r2SCAN+U gives nickel arsenate (Cmce) (remark: the magnetic order is undecided) a magnetic moment of 0.15 μB/atom.

r2SCAN gives TaFe3 (R-3m) a magnetic moment of 1.44 μB/atom.